orthorhombic MgB2C2 (Pnnm), temperature: 600 K by r²SCAN -> lattice thermal conductivity (a) 34 W/(m K), lattice thermal conductivity (b) 5.6 W/(m K), lattice thermal conductivity (c) 50 W/(m K)
tetragonal ScInP2O8 (I-4m2), temperature: 300 K by r²SCAN -> frequency below which heat is carried (50%) 92 cm-1, frequency below which heat is carried (90%) 246 cm-1
triclinic Hg2SbI2 (P-1) by HSE06+D3(BJ) -> electron effective mass 0.32 electron masses
monoclinic PdTa2Se2S4 (C2/m) by r2SCAN+rVV10 -> mean on site force constant (Pd) 188 N/m, mean on site force constant (Ta) 283 N/m, mean on site force constant (Se) 150 N/m, mean on site force constant (S) 166 N/m
tetragonal Lu2Ba3S6 (I4/mmm) by r2SCAN-L -> calculated band gap 1.74 eV
orthorhombic Al5Pt3Er (Pnma) by r²SCAN -> permittivity at 633 nm (ε1) -8.7, permittivity at 633 nm (ε2) 15
orthorhombic AlAuMoTi (Pmmm) by r²SCAN -> width of hyperbolic range 0.00 eV, mean interband ε2 from 800 to 2500 nm 41
tetragonal InPdBaGe2 (I4mm) by r²SCAN (remark: metallic, and in good metals electrons carry most of the heat) -> bulk over shear modulus 2.13, longitudinal sound speed 3.95 km/s, transverse sound speed 2.12 km/s, mean sound speed 2.37 km/s, Debye temperature 245 K, minimum lattice thermal conductivity 0.55 W/(m K)
BaMn4InO7 (F-43m) by r²SCAN -> volume 14.1 Å³ per atom
rhombohedral InLaPO (R-3m), hole-type charge carriers by HSE06 + SOC -> Seebeck coefficient at 900 K (doping 1e+18 per cm³) 722 μV/K, Seebeck coefficient at 900 K (doping 1e+19 per cm³) 524 μV/K, Seebeck coefficient at 900 K (doping 1e+20 per cm³) 327 μV/K, Seebeck coefficient at 900 K (doping 1e+21 per cm³) 142 μV/K
LiAgBr3 (Cc) by r2SCAN+rVV10 -> volume 24.7 Å³ per atom
rhombohedral Al7Ag2Gd3 (R-3m) by r²SCAN -> shear modulus 61.7 GPa, Young's modulus 150 GPa, Poisson ratio 0.22, density 6.19 g/cm³, hydrostatic bulk modulus 89.2 GPa, universal anisotropy index 0.03
orthorhombic Nb5B6(010)/hexagonal MoS2(0001) by r2SCAN+rVV10 -> shortest distance across 2.40 Å, interface dipole -0.840 eV
rhombohedral BiFeO3 (R3c), Se substituting for Fe, 1 in 8 by r²SCAN (remark: doubtful) -> substitution energy 4.71 eV
Pnma ZrGe(110) on P4mm BaTiO3(110) by r2SCAN+rVV10 (remark: this method failed a lab check: work of separation) -> work of separation 1.80 J/m²
monoclinic BeGeAsP (Cc) by r²SCAN -> lattice thermal conductivity in its best direction at 300 K by the Boltzmann equation in r2SCAN 50.26 W/(m K)
monoclinic Cd3Pb2SeTe4 (Cm) by evGW0@r2SCAN -> calculated smallest direct gap 1.872 eV
LaU2O7 (P21/m) by r2SCAN+U shifted to the HSE06 gap -> refractive index at 589 nm (perpendicular to the ab plane) 2.47, refractive index at 589 nm (along a) 2.67, refractive index at 589 nm (along b) 2.73
hexagonal ZrHfCSb (P6_3mc), neutral Sb-on-Hf antisite defect, cell size N_atoms = 32 by rMGGAC -> density of states within about 0.4 eV of the Fermi level 0.457 states/eV per atom
triclinic IrMgLa3 (P-1) by r²SCAN -> mean Bader charge (La) 0.94 e, mean Bader charge (Mg) -0.82 e, mean Bader charge (Ir) -2.00 e
Cd2OS (I-42d), (110) surface, 7.7 Å film by DFT-LDA -> surface electron affinity 5.10 eV
orthorhombic GaMnLaO5 (Pbam) by r2SCAN+U -> shear modulus 79 GPa, Young's modulus 206 GPa
orthorhombic BiPdBaSb (Cmcm) by r2SCAN+rVV10 -> electrons per atom (filled shells, Bi 6p) 3.6, band centre from the Fermi level (filled shells, Bi 6p) -2.92 eV, electrons per atom (filled shells, Sb 5s) 1.7, band centre from the Fermi level (filled shells, Sb 5s) -9.46 eV, electrons per atom (filled shells, Sb 5p) 3.9, band centre from the Fermi level (filled shells, Sb 5p) -2.79 eV
cubic CrMoV2 (F-43m), ε_biax = +1.5% in the (001) plane by HSE -> lowest optical phonon at the zone centre (negative if imaginary) 239.6 cm⁻¹
ullmannite-type IrBiSe, (110) surface, Bi-terminated, with IrBiSe beneath, from the bulk band edges by HSE -> surface electron affinity 3.73 eV
C15 Co2Ta by B3LYP -> spin moment of Co 1.80 μB
triclinic Sc6CuI10 (P-1) by r2SCAN+rVV10 -> volume 31.8 Å³ per atom
cubic ScAl3(100)/cubic PbS(100) by r2SCAN+rVV10 -> shortest distance across 2.51 Å
trigonal CaBa2Se3 (P-3m1) by r2SCAN+rVV10 -> mean on site force constant (Ba) 76 N/m, mean on site force constant (Ca) 60 N/m, mean on site force constant (Se) 66 N/m
triclinic WAgCl6 (P-1) by HSE -> sizes of the largest moments within atomic spheres (W) 0.60 μB
orthorhombic GeSe(100)/tetragonal HgCdTe2(100) [zincblende (110)] by r2SCAN+rVV10 -> work of separation 0.24 J/m², shortest distance across 3.23 Å, interface dipole 0.18 eV
monoclinic GaBi3S3Te3 (Pm), +2.4% (001) biaxial strain, out-of-plane dimension fixed by r2SCAN+rVV10 -> calculated smallest direct gap 0.908 eV